| formula | symmetry | case | method | remark | result |
|---|---|---|---|---|---|
| CaLaO(BO3) | Pnma | - | DFT (r2SCAN) | - | VB1–VB2 splitting 0.12 eV |
| Mg2ZnCdTi2O8 | Imm2 | - | HSE06+BSE | - | exciton binding energy (lowest direct state) 0.621 eV; lowest optically allowed excitonic transition energy 3.453 eV; refractive index at 589 nm including excitonic effects 2.184 |
| amorphous Co75Y25 | - | - | DFT (r2SCAN) | a learned potential made the glass | density ρ 7.07 g/cm3 |
| LaYPd3 | Cmcm | - | DFT (r2SCAN) | - | ΔEf -0.85 eV atom⁻¹ |
| BaPdGa | C2/m | - | DFT (r2SCAN) | - | N_5d(EF) of Ba in states/(eV·Ba atom) 0.40; N_4d(EF) of Pd in states/(eV·Pd atom) 0.18; N_4s(EF) of Ga in states/(eV·Ga atom) 0.047; N_4p(EF) of Ga in states/(eV·Ga atom) 0.79 |
| Sc4NiPd2Ag | R-3m | - | DFT (r2SCAN) | - | bulk modulus B 110 GPa |
| Ag2SnF6 | P-31m | - | AM05 | - | mean electronic dielectric constant ε∞ 2.892; mean long-wavelength refractive index 1.701 |
| LaVO4 (lanthanum orthovanadate) | P4/nbm | at 600 K | DFT (r2SCAN) | - | phonon frequency at which cumulative κ_lat reaches 50% of the total 80 cm⁻¹; phonon frequency at which cumulative κ_lat reaches 90% of the total 401 cm⁻¹ |
| Na2GaH5 | P4/mmm | - | N12 | - | atomic volume 12.0 Å^3/atom |
| Hf2Si | I4/mcm | -1.2% biaxial strain in the (001) plane | BEEF-vdW | - | lowest zone-centre optic mode frequency (negative when imaginary) 110.7 cm⁻¹ |
| Ti2MoMn | P4/mmm | - | DFT (r2SCAN) | - | ħω_p 3.69 eV; rms Fermi velocity ⟨v_F²⟩^(1/2) 2.52 ×10⁵ m/s; resistivity–mean free path product (ρλ) 9.99 ×10⁻¹⁶ Ω m²; ωp,min 1.82 eV; ωp,max 4.33 eV; product of resistivity and electron mean free path along the most favourable axis 7.26 ×10⁻¹⁶ Ω m² |
| Ti2Co3Ga2 | R-3m | - | DFT (r2SCAN) | - | DOS at EF 0.30 per eV per atom |
| YPd4Ge12 | Im-3 | - | DFT (r2SCAN) | - | DOS at EF 0.53 per eV per atom |
| Mn2RhAuN | P4/mmm | - | DFT (r2SCAN) | - | Vzz(Mn) -7.87 ×10²¹ V/m²; asymmetry parameter η of the Mn EFG tensor 0.26; unsigned quadrupole coupling constant (QCC) of Mn 62.8 MHz; highest zero-field quadrupole resonance frequency of the Mn nuclei 18.6 MHz |
| BaTa4O6 | P4/mmm | Zr_Ba center, 1 in 4 | DFT (PBEsol) | doubtful: a missing or small moment may come from starting with too little spin, or none | near-Fermi-level density of states (DOS, window half-width ≈ 0.4 eV) 0.283 states/eV per atom |
| monoclinic zirconium(IV) molybdate | C2/c | - | r²SCAN shifted to the HSE06 gap | - | static index of refraction (electronic only) 2.18; electronic dielectric constant 4.77; refractive index at 589 nm 2.25; long-wavelength Δn 0.160; double refraction for 589 nm light 0.179; Abbe value 24 |
| PtNi3CuAl3 | P4mm | Rh substituting for Pt, 1 in 4 | PET-OMat-S (machine-learned potential) | - | substitutional energy 0.07 eV |
| BaRu4Sb12 | Im-3 | - | DFT (r2SCAN) | - | mean CLTE (1000 K) 9.9 ppm/K; mean CLTE (1300 K) 10.0 ppm/K |
| K2LiAlP2 | Ibam | free carriers (electrons) | HSE06 + spin-orbit coupling | - | thermopower at 900 K for a doping level of 1e+18 cm⁻³ -666 uV/K; thermopower at 900 K for a doping level of 1e+19 cm⁻³ -468 uV/K; thermopower at 900 K for a doping level of 1e+20 cm⁻³ -280 uV/K; thermopower at 900 K for a doping level of 1e+21 cm⁻³ -132 uV/K |
| K2NaLuF6 | I4/m | - | DFT (PBEsol) | - | atomic volume 16.0 Å^3/atom |
| Ca8NiZn2 | C2/m | - | DFT (r2SCAN) | - | DOS at EF 0.74 per eV per atom |
| Lu2Ti4O11 | C2/c | Mg_Lu center, in the growth that favours it most | r²SCAN with HSE06 band edges | further charges may be stable | defect formation energy with EF halfway between the VBM and CBM 0.80 eV |
| LuTiO3Cl | C2/m | at 600 K | DFT (r2SCAN) | - | median speed of the phonons responsible for heat conduction along the hardest heat-flow direction 1.7 km/s; median relaxation time of heat-carrying phonons along the lowest-κ direction 6.3 ps |
| Zr2Pb | I4/mmm | - | r²SCAN+rVV10 | - | atomic volume 22.9 Å^3/atom |
| Mg2ScNbO6 | Fm-3m | - | SevenNet-l3i5 (machine-learned potential) | - | atomic volume 12.9 Å^3/atom |
| Ce2HfNbN5 | Cmc21 | - | hybrid DFT (HSE06) | - | largest sphere-integrated Ce moment magnitude 0.91 μB |
| La4IrPd2 | C2/m | - | DFT (r2SCAN) | - | Vzz(Pd) -6.17 ×10²¹ V/m²; asymmetry parameter η of the Pd EFG tensor 0.48; unsigned quadrupole coupling constant (QCC) of Pd 98.4 MHz; highest zero-field quadrupole resonance frequency of the Pd nuclei 28.3 MHz |
| orthorhombic CuFe2S3 | - | - | MS2 | - | elastic modulus C33 104 GPa; elastic modulus C44 23.4 GPa; elastic modulus C66 17.9 GPa |
| Np2O5Cl4 | P-1 | - | r²SCAN+rVV10 | - | atomic volume 21.9 Å^3/atom |
| Ca2Pt2Bi | C2/c | - | DFT (r2SCAN) | - | colour parameter L* 74; a* coordinate in CIELAB color space -3; CIE b* 4; CIELAB chroma C* 5 |
| RaInSb | Pnma | - | r²SCAN+rVV10 | - | imaginary part of the interband dielectric function at 3 eV 13; imaginary part of the interband dielectric function at 5 eV 6.1 |
| Er2S3 | Pnma | - | DFT (r2SCAN) | without LO-TO splitting | highest optical phonon frequency at Γ 350 cm⁻¹ |